Computed values

Sr2NiWO6 (I4/m) was studied in r²SCAN+U, where its volume of the conventional unit cell (20 atoms) equals 245.8 Å³. Within r²SCAN, ScPtSi (Pnma, No. 62) is found to have a volume of the conventional unit cell of 198.8 Å³ and a number of formula units Z of 4. Within r²SCAN, GaAlP$_{2}$ (Pmc2$_{1}$, No. 26) is found to have a volume of the conventional unit cell of 163.4 Å³ and a number of formula units Z of 2. Within r²SCAN, K4NiPdS4 (C2/m) is found to have a volume of the conventional unit cell (20 atoms) of 468.6 Å³. CsCl-type InLa (Pm$\bar{3}$m, No. 221) was studied in r²SCAN+SOC, where its volume of the conventional unit cell (Z = 1) equals 61.97 Å³. Within rev-vdW-DF2, CdAl2Te4 (P-3m1) is found to have a volume of the conventional unit cell (Z = 1) of 223.9 Å³. ordered ScTa$_{0.5}$Nb$_{0.5}$O$_{4}$ (P2, No. 3) was studied in PBEsol, where its volume of the conventional unit cell equals 138.2 Å³ and its number of atoms in the cell equals 12. Within r²SCAN, LiOsF$_{6}$ (R$\bar{3}$, No. 148) is found to have a volume of the conventional unit cell (hexagonal axes, 24 atoms) of 300.7 Å³. Within r²SCAN+rVV10, NaTlGeCl4 (P21/m) is found to have a volume of the conventional unit cell of 395.1 Å³ and a number of atoms in the cell of 14. NaInCl3 (R3) was studied in r²SCAN+rVV10, where its volume of the conventional unit cell (hexagonal axes) equals 801.0 Å³ and its number of formula units Z equals 6. Within SevenNet-l3i5 (machine-learned potential), SnHfO$_{4}$ (Cmmm, No. 65) is found to have a volume of the conventional unit cell (12 atoms) of 152.5 Å³ and a volume per atom of 12.71 Å³. Within r²SCAN, RhBO$_{3}$ (R$\bar{3}$c, No. 167) is found to have a volume of the conventional unit cell (hexagonal axes, 30 atoms) of 270.3 Å³.